Computed values

Task: estimate the PBEsol result for a (110) film of Zr4N (about 11 Å thick).
Answer: electron work function 3.20 eV

Q: What does r2SCAN give for the (0001) surface of LaMg2Al9 (space group R-3m) (ending in Mg over Al)?
A: The electron work function is 3.82 eV.